Calculated properties

Formula & Symmetry & Theory & Result \\
\hline
YHf$_2$ & R$\bar{3}$m, No. 166 & optPBE-vdW & conventional cell volume (hexagonal axes) 226.7 Å³; number of atoms in the cell 9; volume per atom 25.19 Å³ \\
RbPbCuS$_2$ & P2/c, No. 13 & r2SCAN+rVV10 & volume of the unit cell 285.4 Å³; number of formula units Z 2 \\